First-principles data

According to PET-OMAD-S (machine-learned potential), LiPtGa₂ (space group Fm3̄m) has a unit-cell volume of 225.3 Å³, a number of atoms in the cell of 16 and a volume per atom of 14.08 Å³.
At the LDA level, Rb2CaH2Cl2 (space group P4/mmm) shows a cell volume V (7 atoms) of 185.8 Å³ and a volume per atom of 26.54 Å³.
According to PBEsol, La3Co2Sn7 (space group Cmmm) has a unit-cell volume of 571.7 Å³, a number of formula units Z of 2 and a volume per atom of 23.82 Å³.
According to PBEsol, HfTiN2 (space group P-6m2) has a unit-cell volume of 41.57 Å³ and a number of formula units Z of 1.
According to PBEsol, Co₄Se₅S₃ (space group R3) has a volume of the conventional unit cell (hexagonal axes) of 527.7 Å³, a number of formula units Z of 3 and a volume per atom of 14.66 Å³.
According to MACE-MPA-0 (machine-learned potential), ZrB12 (space group Fm-3m) has a unit-cell volume of 407.3 Å³ and a number of formula units Z of 4.
At the EAM (force field) level, Ni₂Al₅ (space group C2/m) (remark: doubtful: it relaxed to a cell whose proportions differ from the given one's by over 8%) shows a cell volume V (Z = 2) of 190.8 Å³.
At the PBEsol level, NiGe₂SiO₇ (space group P1) shows a volume of the conventional unit cell (Z = 1) of 114.9 Å³ and a volume per atom of 10.45 Å³.
At the PBEsol level, NbMoAl₁₀ (space group P312) shows a volume of the conventional unit cell of 186.8 Å³ and a number of formula units Z of 1.
According to PBEsol, AlTaO₄ (space group C2/c) has a volume of the conventional unit cell of 226.0 Å³, a number of atoms in the cell of 24 and a volume per atom of 9.416 Å³.
According to SevenNet-l3i5 (machine-learned potential), LiAgCu (space group Imm2) has a cell volume (Z = 2) of 88.16 Å³.
According to PBEsol, MnRhCu₆ (space group Fmmm) has a volume of the unit cell (32 atoms) of 382.7 Å³.
At the PET-MAD-S 1.6+D3(BJ) (machine-learned potential) level, ScAlN₂ (space group P4̄m2) shows a unit cell volume (4 atoms) of 48.96 Å³.
At the PBE level, Na₃AlH₄I₂ (space group Cmcm) shows a volume of the unit cell (40 atoms) of 1120 Å³.
According to revTPSS, PbSe (space group R3m) has a unit cell volume (hexagonal axes) of 624.8 Å³, a number of atoms in the cell of 18 and a volume per atom of 34.71 Å³.
At the r²SCAN level, AuAlTi₂O₆ (space group P4/mmm) shows a unit cell volume (10 atoms) of 109.9 Å³.
According to r2SCAN+rVV10, BiGaO₂(CO₃) (space group P2₁2₁2₁) has a unit cell volume (Z = 4) of 406.4 Å³.
According to LDA, CuAu-ordered InGaSb₂ (space group P4̄m2) has a unit cell volume of 122.8 Å³ and a number of atoms in the cell of 4.
According to PET-OMAD-S (machine-learned potential), CuCdHgGaS₄ (space group I4̄) has a unit cell volume (Z = 2) of 342.7 Å³.
According to GFN1-xTB (tight binding), SnSi2Ge3 (space group Cc) has a unit-cell volume (24 atoms) of 585.7 Å³.
According to PW91, cubic perovskite SrMoO₃ has a unit cell volume of 64.12 Å³ and a number of formula units Z of 1.
According to r²SCAN, Ba₃AlSb₃ (space group Cmce) has a unit-cell volume of 2195 Å³ and a number of atoms in the cell of 56.
At the SevenNet-0 (machine-learned potential) level, MgScGaO₄ (space group R3m) shows a unit cell volume (hexagonal axes, Z = 3) of 243.4 Å³.
At the r²SCAN level, LaCo₂ (space group R3m) shows a unit-cell volume (hexagonal axes, 18 atoms) of 301.3 Å³.